Q: What does HSE06 hybrid DFT give for intermetallic YRuGa₅ in No. 123?
A: The formation energy per atom is -0.6 eV atom⁻¹.

Task: estimate the r2SCAN meta-GGA result for YAl₇N₈ (yttrium aluminum nitride) in No. 8.
Answer: bulk modulus B_0 188 GPa

Q: What does r2SCAN meta-GGA give for intermetallic SrMg₅Al₂ in No. 71?
A: The total magnetic moment per atom is 0.0 μB per atom.

Task: estimate the HSE06 hybrid DFT result for a Va_As-Hᵢ pair in GaAs (gallium arsenide) (remark: v_As–H_i can rearrange into a lower defect; shallow levels aren't counted).
Answer: upper limit of the stable charge-state range 2 e

Task: estimate the HSE06@PBE result for Na₄SrTe₂F₂ in No. 123.
Answer: calculated smallest direct gap 1.577 eV

Task: estimate the r2SCAN meta-GGA result for Ca₂TiO₄ (calcium titanium oxide) in No. 70 (for T = 600 K).
Answer: upper cut-off frequency enclosing 50% of the integrated spectral thermal conductivity κ(ω) 81 cm⁻¹ and upper cut-off frequency enclosing 90% of the integrated spectral thermal conductivity κ(ω) 266 cm⁻¹

Task: estimate the HSE06 hybrid DFT result for intermetallic NiPt₅Fe₂ in No. 139.
Answer: formation energy per atom -0.5 eV atom⁻¹

Q: What does r²SCAN with HSE06 band edges give for Hᵢ in Ca(OH)Cl in No. 186?
A: The ZPL (h⁺ capture at q = -1) is 3.55 eV, the relaxation energy E_rel (hole capture, initial charge -1) is 1.65 eV, the average phonon energy for hole capture in charge state -1 is 54 meV, the HR factor S, lower limit (h⁺ capture, charge state -1) is 30.7, the classical hole capture barrier (q = -1) is 0.55 eV and the luminescence band maximum for radiative capture of a hole by the defect with charge -1 is 1.91 eV.

Task: estimate the r2SCAN meta-GGA result for LaZnGa4 in P6/mmm.
Answer: Im ε_inter at ħω = 0.5 eV 84, Im ε_inter at ħω = 0.75 eV 95, Im ε_inter at ħω = 1 eV 76, Im ε_inter at ħω = 1.25 eV 59, Im ε_inter at ħω = 1.5 eV 34 and Im ε_inter at ħω = 2 eV 25

Task: estimate the LAK result for Pb₃Sn₂Se₄Te in No. 160 (shear strain of +6.75% between the [0001] and [11̄00] directions).
Answer: calculated smallest direct gap 0.569 eV

Task: estimate the r2SCAN meta-GGA result for intermetallic HfCo₆Zn₅ in No. 65.
Answer: Hf-site V_zz -5.28 ×10²¹ V/m², EFG asymmetry parameter η at the Hf site 0.05, absolute value of the nuclear quadrupole coupling constant of hafnium 430 MHz and highest-frequency Hf NQR line 92.2 MHz

Task: estimate the r²SCAN+U result for BaYMn₂O₅ (barium yttrium manganese oxide) in No. 123.
Answer: C11 285 GPa, C12 153 GPa, C13 61.7 GPa, C33 180 GPa, C44 56.9 GPa and C66 126 GPa